Calculated properties

When monolayer SnSe2 on Tl(10-10) is calculated with r2SCAN+rVV10, the unrelaxed work of separation W_sep is 0.679 J m-2, the equilibrium interlayer distance deq is 2.519 angstrom, the work function Φ of the contact is 3.693 eV and the vacuum level (VL) shift due to the added sheet is 1.399 eV.
When 1L-α-In₂Se₃ (tetrahedral In down) contacted by TiN (110) is calculated with r2SCAN+rVV10 (remark: the sheet didn't stay whole), the unrelaxed work of separation W_sep is 2.75 J m-2, the equilibrium interlayer distance deq is 2.35 angstrom, the work function Φ of the contact is 3.06 eV and the vacuum level (VL) shift due to the added sheet is 2.11 eV.
We ran r2SCAN+rVV10 on monolayer Bi2Se3 on RhTe2 and found that its unrelaxed work of separation W_sep is 0.319 J m-2, its equilibrium interlayer distance deq is 3.15 angstrom and its work function Φ of the contact is 5.19 eV.
When 1L-HfS₂ contacted by IrO₂ (110) is calculated with r2SCAN+rVV10, the unrelaxed work of separation W_sep is 0.381 J m-2, the equilibrium interlayer distance deq is 2.313 angstrom, the work function Φ of the contact is 6.006 eV and the vacuum level (VL) shift due to the added sheet is -0.166 eV.
When 1L-MoS₂ contacted by W (100) is calculated with r2SCAN+rVV10 (remark: the sheet didn't stay whole), the unrelaxed work of separation W_sep is 2.668 J m-2, the equilibrium interlayer distance deq is 1.964 angstrom, the work function Φ of the contact is 4.202 eV and the vacuum level (VL) shift due to the added sheet is 0.645 eV.
When monolayer MoSi2N4 on MoSi2(110) is calculated with r2SCAN+rVV10, the unrelaxed work of separation W_sep is 0.398 J m-2, the equilibrium interlayer distance deq is 3.468 angstrom, the work function Φ of the contact is 4.160 eV and the vacuum level (VL) shift due to the added sheet is -0.458 eV.
We ran r2SCAN+rVV10 on 1L-ZrS₃ contacted by TiTe₂ and found that its unrelaxed work of separation W_sep is 0.272 J m-2, its equilibrium interlayer distance deq is 3.54 angstrom, its work function Φ of the contact is 4.91 eV and its vacuum level (VL) shift due to the added sheet is 0.0103 eV.
We ran r2SCAN+rVV10 on 1L-h-BN contacted by As (0001) and found that its unrelaxed work of separation W_sep is 0.238 J m-2, its equilibrium interlayer distance deq is 3.619 angstrom, its work function Φ of the contact is 4.381 eV and its vacuum level (VL) shift due to the added sheet is -0.172 eV.